Cu2Ga2SeSTe2 [C2] by MACE-MPA-0+D3(BJ) (machine-learned potential) => volume of the unit cell 374.2 Å³, number of formula units Z 2
Zn2Os(CN)6 [Immm] by r2SCAN+rVV10 => unit-cell volume (30 atoms) 669.3 Å³
Mg3FeF8 [Cmmm] by PBEsol => volume of the conventional unit cell 270.9 Å³, number of formula units Z 2
Ba2Ag2Al [Immm] by PET-OMAD-S (machine-learned potential) => unit cell volume (Z = 2) 291.6 Å³
TaSSe [P63mc] by PBE+D3(BJ) => volume of the conventional unit cell (Z = 2) 118.2 Å³, volume per atom 19.70 Å³
Hf2ZrZn [P4/mmm] by r2SCAN => volume of the conventional unit cell 81.80 Å³, number of atoms in the cell 4, volume per atom 20.45 Å³
La2Ni4AlSi3 [P-4m2] by PET-OMat-S (machine-learned potential) => conventional cell volume 164.7 Å³, number of atoms in the cell 10, volume per atom 16.47 Å³
AgHgAsO3 [Cc] by PBEsol => conventional cell volume (24 atoms) 353.9 Å³
Sc2Ru3Sn [Cmmm] by HSE12s => conventional cell volume 192.5 Å³, number of formula units Z 2
SrNi2Si2 [I4/mmm] by HSE06 => unit-cell volume (10 atoms) 168.6 Å³
Zr4CBi4 [I4/mmm] by PET-OMAD-S (machine-learned potential) => cell volume V 566.5 Å³, number of atoms in the cell 18, volume per atom 31.47 Å³
B2 ruthenium monoaluminide [Pm-3m] by PET-OMat-S (machine-learned potential) => conventional cell volume 27.14 Å³, number of formula units Z 1
KNi2Ga4 [P4/mmm] by r2SCAN => cell volume V 135.3 Å³, number of atoms in the cell 7, volume per atom 19.33 Å³
Sr2Be(SO4)(OH)2F2 [C2] by HSEsol => cell volume V 330.4 Å³, number of atoms in the cell 28, volume per atom 11.80 Å³
Y2CoNiSn [Pm] by PET-OMat-S (machine-learned potential) => unit cell volume (Z = 1) 101.3 Å³
gallium sesquiselenide [R-3c] by SevenNet-l3i5 (machine-learned potential) => volume of the unit cell (hexagonal axes) 684.8 Å³, number of atoms in the cell 30